DFT results

DFT-r2SCAN run on olivine-type Mg2GeS4, at 600 K finished: frequency ω at which the normalized cumulative κ_L of 100 nm grains reaches 50% = 65 cm⁻¹, frequency ω at which the normalized cumulative κ_L of 100 nm grains reaches 90% = 158 cm⁻¹
PET-MAD-S 1.6 (machine-learned potential) run on Cs2AgRhCl6 [Fm-3m] finished: polycrystalline shear modulus in the Voigt-Reuss-Hill approximation = 16.15 GPa, polycrystalline Young's modulus (Hill) = 41.90 GPa, elastic stiffness coefficient c11 = 56.56 GPa, elastic stiffness coefficient c12 = 23.42 GPa, elastic stiffness coefficient c44 = 15.88 GPa, Voigt-Reuss-Hill Poisson ratio ν_VRH = 0.297
DFT-r2SCAN run on hexagonal La2O3, at 300 K finished: phonon thermal conductivity in the a direction inside one 100 nm grain = 3.2 W/m-K, lattice thermal conductivity along the b axis within a single 100 nm grain = 3.2 W/m-K, lattice thermal conductivity κ_L of an individual 100 nm crystallite along the c axis = 3.0 W/m-K
HSE06 + spin-orbit coupling run on InxAl1−xP (x = 0.5)/InxGa1−xP (x = 0.25) heterostructure, strained to GaAs (110) finished: valence-band edge of the first layer above that of the second layer = -0.329 eV, calculated E_g(first layer) = 2.168 eV, calculated E_g(second layer) = 1.899 eV
DFT-PBEsol run on orthorhombic MgLi2Br4 [Cmmm, orthorhombic], +0.75% shear strain between [100] and [001] finished: lowest zone-centre optic mode frequency (negative when imaginary) = 69.78 cm⁻¹
r2SCAN+rVV10 run on monoclinic La6P2Se3S [C2/m, monoclinic], neutral P vacancy defect, P-rich finished: defect formation energy without geometry optimisation = 4.70 eV
HSE06 + spin-orbit coupling run on monoclinic MoZnCa2O6 [P21/c, monoclinic], free carriers (electrons) finished: peak thermoelectric power factor per relaxation time at room temperature = 9.2 ×10¹⁰ W/(m K² s), peak thermoelectric power factor per relaxation time at 600 K = 16 ×10¹⁰ W/(m K² s), peak thermoelectric power factor per relaxation time at 900 K = 17 ×10¹⁰ W/(m K² s)
r2SCAN+U+rVV10 run on triclinic Sn2MnBaF8 [P-1, triclinic] finished: magnetic moment = 0.0 μB/atom
DFT-r2SCAN run on tetragonal SnZn2SiAs4 [I-4, tetragonal] (remark: signs depend on the cell's orientation) finished: electro-optic coefficient r41 = 2.90 pm/V, electro-optic coefficient r63 = 2.89 pm/V, electro-optic coefficient r51 = 0.62 pm/V, electro-optic coefficient r13 = 0.54 pm/V
DFT-r2SCAN run on SiPN3 [P21] (remark: signs depend on the cell's orientation) finished: electronic part of the linear electro-optic coefficient r22 = -0.52 pm/V, electronic part of the linear electro-optic coefficient r43 = 0.54 pm/V, electronic part of the linear electro-optic coefficient r32 = 0.50 pm/V, electronic part of the linear electro-optic coefficient r12 = 0.37 pm/V, electronic part of the linear electro-optic coefficient r61 = 0.35 pm/V, electronic part of the linear electro-optic coefficient r41 = 0.00 pm/V
r2SCAN with HSE06 band edges run on Pt2Sn3/6H-SiC(000-1) (remark: this method failed its lab check) finished: Schottky barrier to the conduction band = 1.08 eV, Schottky barrier to the valence band = 1.83 eV
r2SCAN shifted to the HSE06 gap run on Rb2ReO2F4 [C2/m] finished: n(0) = 1.71, electronic contribution to the dielectric constant = 2.92, n(589 nm) = 1.74, birefringence in the long-wavelength limit = 0.403, birefringence at 589 nm = 0.451, Abbe number = 30
DFT-r2SCAN run on orthorhombic Zn5Ru [Cmmm, orthorhombic] finished: 4d-projected electron count per Ru site in the occupied bands = 8.0, centre of gravity of the occupied Ru 4d states with respect to the Fermi energy = -2.35 eV, 3d-projected electron count per Zn site in the occupied bands = 10, centre of gravity of the occupied Zn 3d states with respect to the Fermi energy = -7.81 eV
r2SCAN+rVV10 with HSE06 band edges run on tetragonal Zn2CdMgTe4 [I-42m, tetragonal], Te-site F, in the growth that favours it most finished: defect formation enthalpy with the Fermi energy at midgap = 2.21 eV
DFT-r2SCAN run on Y2PdIn [P4/mmm] finished: energy width ΔE of the hyperbolic window = 0.00 eV, interband ε_2 averaged over 800–2500 nm = 19
DFT-r2SCAN run on tetragonal Ir2LaGe [I41/amd, tetragonal] finished: reflectivity at 450 nm = 50 %, reflectivity at 550 nm = 52 %, reflectivity at 633 nm = 51 %, reflectivity at 650 nm = 51 %
DFT-r2SCAN run on tetragonal TaHfScO6 [P42nm, tetragonal], at 300 K finished: ω at 50% κ_ph accumulation = 69 cm⁻¹, ω at 90% κ_ph accumulation = 192 cm⁻¹
r2SCAN+rVV10 run on Pb(111)/TaC(001) (rock salt type) stack finished: work of separation = 1.05 J/m^2, work of adhesion W_ad (at most 2γ_metal) = 0.93 J/m^2, contact angle = 0 deg, interfacial separation = 2.80 Å
r2SCAN+rVV10 run on trigonal Nd2PdGeRu2O12 [P312, trigonal] (remark: 4f moments left out) finished: max. atomic moment = 1.57 μB, saturation magnetization = 0.00 T, energetic preference for ferromagnetism over the lowest-lying alternative ordering = -15 meV per magnetic atom
r2SCAN+U run on monoclinic Fe4GeO8 [C2/m, monoclinic] finished: shear modulus of elasticity = 65.7 GPa, Young's modulus = 174 GPa, transverse contraction ratio = 0.32, mass per unit volume = 4.75 g/cm^3, incompressibility K = 158 GPa, Ranganathan–Ostoja-Starzewski anisotropy index = 0.45
DFT-r2SCAN run on tetragonal AgPd3Zr2 [P4mm, tetragonal] finished: ρ × λ (worst axis) = 26.0 ×10⁻¹⁶ Ω m²
DFT-r2SCAN run on cubic GaPdCoMn [F-43m, cubic] finished: magnetic moment = 1.3 μB/atom
DFT-r2SCAN run on epsilon-Mg2PO5H, at 300 K finished: 100 × F_cubic/F_harmonic at classical thermal displacements = 14
HSE06 + spin-orbit coupling run on CuAu-ordered In0.5Al0.5As [P-4m2, tetragonal] finished: Seebeck coefficient S_a of the undoped material at 900 K = -551 μV K⁻¹, intrinsic c-axis thermopower at 900 K = -418 μV K⁻¹